With LDA, we obtain for Fe9Co2Pt (P4/mmm) a density of electronic states g(E) within roughly 0.4 eV on either side of the Fermi level of 0.950 states/eV per atom, a spin polarisation in the vicinity of the Fermi level of -19.38 % and a maximum atom-resolved spin moment of 2.533 Bohr magnetons. Calculations on C15 TaV$_{2}$ with HSE yield a density of electronic states g(E) within roughly 0.4 eV on either side of the Fermi level of 1.142 states/eV per atom. With HSE06+D3(BJ), we obtain for V$_{\mathrm{S}}$[0] (site 3 of 4) in NbS$_{8}$Ta$_{2}$W (No. 187) (36-atom cell) a density of electronic states g(E) within roughly 0.4 eV on either side of the Fermi level of 0.356 states/eV per atom. With HSE, we obtain for Sn$_{\mathrm{In}}$ (site 1 of 3) in In$_{5}$TaTi$_{6}$ (No. 65) (6.67% Sn) a density of electronic states g(E) within roughly 0.4 eV on either side of the Fermi level of 0.639 states/eV per atom.